* Mo<sub>6</sub>NaS<sub>8</sub> [P-3]: r²SCAN density ρ 5.64 g/cm³, energy above the convex hull of competing phases 161 meV per atom, atomisation energy per atom 4.63 eV/atom, total DOS at the Fermi energy 0.64 per eV per atom
* VTa2C3 [P-3m1]: PET-OMat-S (machine-learned potential) lowest ω<sub>opt</sub>(Γ) (< 0 if imaginary) 91.70 1/cm
* Li-doped ZnTe (10^19.5 cm⁻³) grown at 1000 °C with an anion share of 0.31: VASP (PBEsol) log₁₀ of the hole density in cm⁻³ 19.40, acceptor transition level relative to the VBM 0.0447 eV, log₁₀ solid solubility (cm⁻³) 21.09, supersaturation of the dopant -0.336 eV
* C<sub>2</sub>SiZr [P3m1]: B3LYP calculated min. direct gap 1.980 eV
* Li2HgCl4 [I-42m]: HSEsol calculated bandgap 4.4 eV
* K<sub>2</sub>NiS<sub>2</sub> [I4/mmm]: r2SCAN+rVV10 density ρ 2.22 g/cm³, energy above the convex hull of competing phases 188 meV per atom, atomisation energy per atom 3.43 eV/atom
* Au<sub>3</sub>LiS<sub>2</sub> [Pccm]: r2SCAN+rVV10 density ρ 8.77 g/cm³, energy above the convex hull of competing phases 3 meV per atom
* Bi<sub>4</sub>O<sub>5</sub>Se [C2/m]: GGA-PBEsol total magnetic moment per atom 0.0 μB/atom
* BaO<sub>4</sub>Sb<sub>2</sub> [P2<sub>1</sub>]: r²SCAN density ρ 4.67 g/cm³, energy above the convex hull of competing phases 74 meV per atom, atomisation energy per atom 4.55 eV/atom
* Cl<sub>6</sub>Li<sub>2</sub>Pt [R-3]: HSE06+D3 volume 20 Å³ per atom
* B2 CoAl [Pm-3m], -1.5% biaxial strain in the (001) plane, other dimensions held: WC density of electronic states g(E) within roughly 0.2 eV on either side of the Fermi level 0.383 states/eV per atom, mean Fermi speed 3.028 10⁵ m/s
* Ca<sub>2</sub>Na<sub>3</sub>O<sub>6</sub>Ta [Fddd]: HSE calculated smallest direct band-gap energy E<sub>g</sub>,dir 5.98 eV, calculated E<sub>gap</sub> with SO coupling 5.92 eV